Simulation summary

Q: What does r²SCAN+rVV10 give for cubic magnesium diiodide (Fd-3m, No. 227)?
A: The magnetic moment per formula unit is 0.00 μB.

Q: What does r²SCAN+rVV10 give for trigonal Ta2N2Se (P-3m1, No. 164)?
A: The magnetic moment per formula unit is 0.00 μB.

Q: What does DFT-HSE06 give for monoclinic Ca8HfSn15O40 (Cm, No. 8)?
A: The magnetic moment per formula unit is 0.00 μB.

Q: What does DFT-r2SCAN give for cubic MnFe3 (Pm-3n, No. 223)?
A: The magnetic moment per formula unit is 4.8 μB.